Simulation summary

r2SCAN+U+rVV10 predicts that monoclinic MgCrC2O6 (C2/c) has a net magnetic moment μ of 0.00 μ_B/atom.
DFT-r2SCAN predicts that tetragonal GdPd2Ge2 (I4/mmm) has a net magnetic moment μ of 0.00 μ_B/atom.
DFT-r2SCAN gives NaCl-type TmN (remark: 4f moments left out) a net magnetic moment μ of 0.00 μ_B/atom.
DFT-r2SCAN gives monoclinic Ba2Ca3Si2N6 (C2/m) a net magnetic moment μ of 0.00 μ_B/atom.
r2SCAN+rVV10 predicts that NbMn2Te6 (C2/m) (+1.6% biaxial strain in the (010) plane) has a net magnetic moment μ of 0.55 μ_B/atom.
DFT-r2SCAN gives monoclinic Y5Pt2O12 (C2/m) a net magnetic moment μ of 0.05 μ_B/atom.
DFT-r2SCAN gives cubic Ta3TiMn8Ga4 (Pm-3m) (remark: doubtful) a net magnetic moment μ of 1.23 μ_B/atom.
r2SCAN+rVV10 gives tetragonal La6Sn3O2 (I4/mmm) a net magnetic moment μ of 0.00 μ_B/atom.
r2SCAN+U predicts that CdFe4V2O12 (Cmce) has a net magnetic moment μ of 0.00 μ_B/atom.
DFT-PBEsol gives tetragonal Mn2Co4SiGe (P4/mmm) a net magnetic moment μ of 1.25 μ_B/atom.
EV93 predicts that the (11-20) surface of GdAl2Si2 (P-3m1) (8.3 Å film) has a net magnetic moment μ of 1.48 μ_B/atom.
DFT-r2SCAN gives tetragonal Ta3W2Fe (P4/mmm) a net magnetic moment μ of 0.00 μ_B/atom.
DFT (LDA) predicts that Na2NiPbO4 (P2/m) has a net magnetic moment μ of 0.25 μ_B/atom.
DFT-r2SCAN gives monoclinic ZrNiCu2 (C2) a net magnetic moment μ of 0.00 μ_B/atom.
r2SCAN+rVV10 gives triclinic Ag2TaNbTe5 (P-1) a net magnetic moment μ of 0.00 μ_B/atom.
r2SCAN+U+rVV10 gives monoclinic K2CrSnBr6 (P2_1/c) a net magnetic moment μ of 0.40 μ_B/atom.
DFT-r2SCAN predicts that orthorhombic Cu2MnGeSe4 (Pmn2_1) has a net magnetic moment μ of 0.00 μ_B/atom.
WC gives tetragonal YMnCuSb2 (I-4m2) (remark: not the ground state) a net magnetic moment μ of 0.66 μ_B/atom.
DFT-HSE06 gives orthorhombic MgMn2O3 (Immm) (keeping the MgCu2O3 lattice) a net magnetic moment μ of 1.67 μ_B/atom.
r2SCAN+rVV10 predicts that tetragonal Sr2ZnN2 (I4/mmm) has a net magnetic moment μ of 0.00 μ_B/atom.
DFT-r2SCAN gives tetragonal Ir3Co4Ni (P4mm) a net magnetic moment μ of 1.38 μ_B/atom.
DFT-r2SCAN gives K2NaFeH6 (C2/c) a net magnetic moment μ of 0.00 μ_B/atom.
r2SCAN+rVV10 predicts that monoclinic Nb3WSe8 (Cm) has a net magnetic moment μ of 0.00 μ_B/atom.
HSE06+D3 predicts that Bi2Te2S (R-3m) has a net magnetic moment μ of 0.00 μ_B/atom.
DFT-r2SCAN gives tetragonal Cs2CrClBr5 (I4mm) ((001) plane strained biaxially by +2.4%, remaining dimensions unchanged) a net magnetic moment μ of 0.24 μ_B/atom.
DFT-r2SCAN gives monoclinic Ca2V3O8 (C2/m) (remark: the magnetic order is undecided) a net magnetic moment μ of 0.23 μ_B/atom.
DFT-r2SCAN predicts that cubic Pb2Ac2O7 (Fd-3m) has a net magnetic moment μ of 0.00 μ_B/atom.
r2SCAN+rVV10 gives monoclinic InPuCl5 (C2/c) a net magnetic moment μ of 0.57 μ_B/atom.
DFT-r2SCAN predicts that tetragonal LaMnCuC (P4/nmm) has a net magnetic moment μ of 0.00 μ_B/atom.
DFT-r2SCAN predicts that orthorhombic MnFeOs2 (Cmcm) has a net magnetic moment μ of 0.03 μ_B/atom.
DFT-r2SCAN predicts that tetragonal Y5ZrAg4 (P4/mmm) has a net magnetic moment μ of 0.00 μ_B/atom.
DFT-r2SCAN gives rhombohedral Co2Ni2Cu (R3m) a net magnetic moment μ of 1.00 μ_B/atom.